When Ca<sub>2</sub>BiIO<sub>6</sub> (space group R3, rhombohedral) is calculated with SevenNet-0 (machine-learned potential), the C44 is 27.08 GPa, the Hill-averaged Poisson ratio is 0.303, the v<sub>L</sub> (polycrystal) is 4.261 km/s, the transverse sound velocity v<sub>t</sub> of the polycrystalline aggregate is 2.266 km/s and the elastic Debye temperature θ<sub>D</sub> is 297.7 K.
When Co<sub>3</sub>Pt<sub>4</sub>Cu<sub>5</sub> (space group P3m1, trigonal) is calculated with SevenNet-0 (machine-learned potential), the C44 is 19.22 GPa, the Hill-averaged Poisson ratio is 0.390, the v<sub>L</sub> (polycrystal) is 3.977 km/s, the transverse sound velocity v<sub>t</sub> of the polycrystalline aggregate is 1.690 km/s and the elastic Debye temperature θ<sub>D</sub> is 240.3 K.